Computed values

orthorhombic BaYAgTeSe2 (space group #63) | r2SCAN+rVV10 | conduction-band effective mass 0.73 m_e
orthorhombic CdZnTeSe (space group #24), T = 300 K | r2SCAN+rVV10 | cutoff frequency for 50% of the phonon heat transport 28 1/cm | cutoff frequency for 90% of the phonon heat transport 79 1/cm
tetragonal Co4Al3Si (space group #123) | DFT-r2SCAN (remark: metallic, and in good metals electrons carry most of the heat) | electronic thermal conductivity at 300 K from the Wiedemann–Franz law (PBEsol) 100 W m-1 K-1 | bulk/shear modulus ratio 1.64 | compressional wave velocity 7.54 km s⁻¹ | transverse acoustic velocity 4.37 km s⁻¹ | average sound velocity 4.85 km s⁻¹ | θD 648 K | minimum lattice thermal conductivity κ_min 1.8 W m-1 K-1
rhombohedral HfZr3Cr2Mn6 (space group #160) | DFT-r2SCAN (remark: doubtful: it includes the strain energy of another functional's geometry) | E_f -0.07 eV/atom
Sr4MgSe5 (space group I4/mmm) | DFT-PBEsol | mean atomic volume 28.2 Å³/atom
arsenopyrite-type rhodium diantimonide, (001) slab, Sb termination above Sb and Rh | DFT-r2SCAN | work function φ 4.62 eV
tetragonal Rh2AuGa2 (space group #127) | DFT-r2SCAN | ρλ product along the least favorable axis 14.2 ×10⁻¹⁶ Ω m²
monoclinic Fe4CoIr (space group #12), iridium-193 Mössbauer spectra | DFT-r2SCAN | Ir isomer shift relative to Ir metal 0.61 mm/s
rhombohedral Sr2La3Co4FeO15 (space group #160) | r2SCAN+U | lanthanum 5d occupation number per atom 1.1 | barycentre of the filled part of the La 5d band referenced to the Fermi energy -3.20 eV | lanthanum 4f occupation number per atom 0.2 | barycentre of the filled part of the La 4f band referenced to the Fermi energy -2.21 eV | cobalt 3d occupation number per atom 6.9 | barycentre of the filled part of the Co 3d band referenced to the Fermi energy -3.76 eV
orthorhombic Cu(OH)Br (space group #61) | r2SCAN+rVV10 | maximum local magnetic moment 0.62 Bohr magnetons | volume magnetization μ0M 0.00 T | FM stabilisation energy against the most favourable competing order -5 meV per magnetic atom
ScAgZn (space group P63/mmc) | DFT-r2SCAN | electronic density of states at the Fermi level N(EF) 0.52 per eV per atom
triclinic CuPt2F12 (space group #2), (001) slab, F termination above F, F and Pt | r2SCAN+rVV10 (remark: The work function lies outside the usual range, so it may be wrong) | sphere-integrated magnetic moment of the topmost copper atoms 0.99 Bohr magnetons